Computed values

* olivine-type Ca2SiSe4, (100) surface plane, top layer Ca, then 2 Se: r²SCAN+rVV10 lowest empty surface level below the bottom of the conduction band 0.34 eV, mean tensile surface stress (τ_11 + τ_22)/2 0.0 N/m
* C26H24MnN6O2S2 (P-1, triclinic), (001) surface plane, top layer half a plane of Mn, then H, CN, N, C, C2H and HN: r²SCAN+rVV10 lowest empty surface level below the bottom of the conduction band 0.21 eV, mean tensile surface stress (τ_11 + τ_22)/2 -0.1 N/m
* Ca5 N6 Si2 (C2/m, monoclinic), (11-2) surface plane, top layer Ca, then Ca2N2: r2SCAN lowest empty surface level below the bottom of the conduction band 1.26 eV, mean tensile surface stress (τ_11 + τ_22)/2 1.3 N/m
* Sr4CoO6 (R-3c), (11-20) surface, ending in 2 Sr over 2 O: r²SCAN+U lowest empty surface level below the bottom of the conduction band 0.14 eV, mean tensile surface stress (τ_11 + τ_22)/2 0.5 N/m